Calculated properties

ordered Si0.5Ge0.5 in #194 by DFT (PBEsol) -> conventional cell volume (4 atoms) 70.96 Å³
FeWCl6 in #9 by r2SCAN+rVV10 -> unit-cell volume (Z = 4) 715.8 Å³
CoNi5 in #189 by DFT (PBEsol) -> conventional cell volume (6 atoms) 62.45 Å³, volume per atom 10.41 Å³
MoOSe in #198 by SevenNet-l3i5 (machine-learned potential) -> cell volume V 193.4 Å³, number of atoms in the cell 12, volume per atom 16.12 Å³
P-phase NaNbO3 in Pbcm by BLYP -> unit cell volume 502.8 Å³, number of formula units Z 8
cubic CdSe in #216 by Stillinger-Weber (force field) -> unit-cell volume 221.5 Å³, number of atoms in the cell 8, volume per atom 27.68 Å³
CaSc2Ni3 in P4/mmm by vdW-DF -> unit-cell volume 106.8 Å³, number of atoms in the cell 6
Gd3SnS in #221 by DFT (PBEsol) -> unit-cell volume (5 atoms) 136.0 Å³
Li2HgGeTe4 in #82 by r2SCAN+rVV10 -> cell volume V 496.6 Å³, number of atoms in the cell 16, volume per atom 31.04 Å³
ordered Al0.75In0.25Sb in #215 by DFT (PBE) -> volume of the unit cell (8 atoms) 255.6 Å³
Te3Br in #2 by r2SCAN+rVV10 -> volume of the unit cell (Z = 2) 294.8 Å³
Ir2Zn3 in #166 by vdW-DF-C09 -> unit cell volume (hexagonal axes, Z = 3) 203.1 Å³, volume per atom 13.54 Å³
SrCaFeGeO6 in #131 by r2SCAN meta-GGA -> cell volume (Z = 2) 218.9 Å³
LiLu2Ir in #225 by r2SCAN meta-GGA -> unit cell volume 309.3 Å³, number of atoms in the cell 16, volume per atom 19.33 Å³
Zr6FeSn2 in #189 by r2SCAN meta-GGA -> unit cell volume 194.2 Å³, number of formula units Z 1
HfPtSi in #62 by r2SCAN meta-GGA -> conventional cell volume 192.0 Å³, number of atoms in the cell 12
Cd3HgSe4 in #215 by GAM -> unit cell volume 254.5 Å³, number of formula units Z 1
CdZr3O in #63 by r2SCAN+rVV10 -> conventional cell volume (20 atoms) 360.9 Å³
Mg2Zr2Ag in I4/mmm by r2SCAN meta-GGA -> unit-cell volume (10 atoms) 211.2 Å³
SrRuNi in #74 by HISS -> volume of the unit cell (Z = 4) 213.6 Å³, volume per atom 17.80 Å³
PdPtSi2 in #31 by DFT (PBE) -> unit cell volume (Z = 2) 121.7 Å³
zinc-blende NbN in F-43m by DFT (PBE) -> unit cell volume (8 atoms) 108.7 Å³, volume per atom 13.58 Å³
Sr8Bi12O25 in Pmm2 by r2SCANh -> conventional cell volume (Z = 1) 817.2 Å³
HgZnSSe in P3m1 by AM05 -> cell volume 96.15 Å³, number of atoms in the cell 4